[PBEsol] Li11Sn4 (Pm-3m): net moment = 0.00 μB/formula unit
[r2SCAN+rVV10] Eu₃SbN (Pm3̄m): net moment = 20.99 μB/formula unit
[r2SCAN+U] Ba2LuMoO6 (Immm): net moment = 0.00 μB/formula unit
[HSE06] Mg3Zn2BeN4 (I212121): net moment = 0.00 μB/formula unit